r²SCAN predicts that the (01-12) surface of Pd2In2Ga in P-3m1 has an E_surf of 1.01 J/m².

r²SCAN predicts that a (310)-oriented surface of TaV4C5 (tantalum vanadium carbide) in No. 87 has an E_surf of 1.47 J/m².

r²SCAN+D4 gives a (14-50)-oriented surface of sulfur (S) in No. 148 an E_surf of 0.12 J/m².

r²SCAN+rVV10 gives a (121)-oriented surface of Al5Sb3Te3 in No. 25 an E_surf of 0.68 J/m².

PBEsol gives a (001)-oriented surface of ZrNiGe (zirconium nickel germanide) in No. 129 (film thickness 12.8 Å) an E_surf of 1.64 J/m².

r²SCAN predicts that a (110)-oriented surface of CsInBr3 (cesium indium bromide) in No. 2 (film thickness 8.4 Å) has an E_surf of 0.27 J/m².

r²SCAN predicts that a (100)-oriented surface of TaNiGe (tantalum nickel germanide) in No. 62 (film thickness 12.4 Å) has an E_surf of 2.83 J/m².

r²SCAN gives the (123) surface of Ni5Be6 in Immm (no spin) an E_surf of 2.42 J/m².